DFT results

Within GGA-PBE, Mg2(OH)3Br (R-3m) is found to have a net moment of 0.00 μB per formula unit.